Simulation summary

With r2SCAN with the coupling to phonons, we obtain for Sc5Se4S (#166) (spin-orbit: if heavy) a Sommerfeld coefficient γ in r2SCAN, with any correction for spin-orbit coupling of 21.61 mJ/(mol K²). With r2SCAN with the coupling to phonons, we obtain for NbNiAs2 (Pnma) a Sommerfeld coefficient γ in r2SCAN, with any correction for spin-orbit coupling of 4.40 mJ/(mol K²). With r2SCAN with the coupling to phonons, we obtain for Al5Nb (#182) a Sommerfeld coefficient γ in r2SCAN, with any correction for spin-orbit coupling of 24.45 mJ/(mol K²). With r2SCAN with the coupling to phonons, we obtain for Ti7N6 (#148) (spin-orbit: if heavy) a Sommerfeld coefficient γ in r2SCAN, with any correction for spin-orbit coupling of 14.62 mJ/(mol K²). Calculations on VTi3N3 (#8) (spin-orbit: if heavy) with r2SCAN with the coupling to phonons yield a Sommerfeld coefficient γ in r2SCAN, with any correction for spin-orbit coupling of 10.29 mJ/(mol K²). With r2SCAN with the coupling to phonons, we obtain for Li2BC11 (#25) (spin-orbit: if heavy) a Sommerfeld coefficient γ in r2SCAN, with any correction for spin-orbit coupling of 4.95 mJ/(mol K²). With Eliashberg theory (on r2SCAN's linear response, with PBEsol's spin-orbit correction), we obtain for Hf3Sc5N8 (#166) a Sommerfeld coefficient γ in r2SCAN, with any correction for spin-orbit coupling of 9.45 mJ/(mol K²), a superconducting temperature by anisotropic Eliashberg theory in r2SCAN, with any correction for spin-orbit coupling of 0.2 K, an electron-phonon coupling λ of 0.35, a superconducting temperature by isotropic Eliashberg theory of 0.2 K, a London penetration depth without defects in r2SCAN, with any correction for spin-orbit coupling of 38 nm and a coherence length without defects in r2SCAN, with any correction for spin-orbit coupling of 4797 nm. With r2SCAN with the coupling to phonons, we obtain for Ti2SiC MAX phase a Sommerfeld coefficient γ in r2SCAN, with any correction for spin-orbit coupling of 4.97 mJ/(mol K²). With r2SCAN with the coupling to phonons, we obtain for AlZr3O (#63) a Sommerfeld coefficient γ in r2SCAN, with any correction for spin-orbit coupling of 7.93 mJ/(mol K²). Calculations on MgZn2-type Na2K with r2SCAN with the coupling to phonons yield a Sommerfeld coefficient γ in r2SCAN, with any correction for spin-orbit coupling of 4.57 mJ/(mol K²). With Eliashberg theory (on r2SCAN's linear response, with PBEsol's spin-orbit correction), we obtain for PbTl2Na (#139) a Sommerfeld coefficient γ in r2SCAN, with any correction for spin-orbit coupling of 7.55 mJ/(mol K²), a superconducting temperature by anisotropic Eliashberg theory in r2SCAN, with any correction for spin-orbit coupling of 3.0 K, an electron-phonon coupling λ in r2SCAN, with any correction for spin-orbit coupling of 1.06, a superconducting temperature by isotropic Eliashberg theory in r2SCAN, with any correction for spin-orbit coupling of 3.0 K, a spread of the superconducting gap over the Fermi surface in r2SCAN, with any correction for spin-orbit coupling of 18 % and a London penetration depth without defects in r2SCAN, with any correction for spin-orbit coupling of 63 nm. With r2SCAN with the coupling to phonons, we obtain for TcRbN2 (#64) (spin-orbit: if heavy) a Sommerfeld coefficient γ in r2SCAN, with any correction for spin-orbit coupling of 1.75 mJ/(mol K²).